Within TASK, AuP2 in No. 14 is found to have a calculated lowest direct bandgap of 0.543 eV.